crystal; space group; functional; magnetic moment per formula unit [μB]
P2PdZr; No. 129; r2SCAN; 0.00
CuLaMo2Ni2O12Sr2; No. 4; r2SCAN+U; 0.00